Pt5SbPb (No. 123) by vdW-DF-cx -> unit cell volume 129.5 Å³, number of formula units Z 1, volume per atom 18.50 Å³
CoNiB2 (No. 38) by r2SCAN -> cell volume V (8 atoms) 62.40 Å³
Zr4Bi5P3 (Pm) by PET-OMat-S (machine-learned potential) -> unit cell volume (12 atoms) 299.3 Å³
Zn5BeCl4 (No. 82) by r2SCAN -> unit cell volume 409.4 Å³, number of formula units Z 2, volume per atom 20.47 Å³
PtAg5 (No. 187) by EAM (force field) -> conventional cell volume 99.13 Å³, number of formula units Z 1
InTe (P63/mmc) by PBE+D3(BJ) -> unit cell volume (8 atoms) 280.1 Å³
Zr4Si3Ge (No. 6) by PBEsol -> volume of the conventional unit cell 140.3 Å³, number of formula units Z 1, volume per atom 17.54 Å³
NiAl6 (No. 63) by PBEsol -> conventional cell volume (28 atoms) 424.2 Å³
Al3AsSb2 (No. 44) by r2SCAN -> unit cell volume (Z = 2) 325.4 Å³, volume per atom 27.12 Å³
LiV64Si31C32 (P-6m2) by r2SCAN -> cell volume 1431 Å³, number of atoms in the cell 128
K4Sr4AsPBi2 (No. 107) by HSE06 -> unit cell volume 997.1 Å³, number of formula units Z 2
melilite-type Ba2ZnGe2O7 by r²SCAN+U -> unit cell volume (Z = 2) 390.0 Å³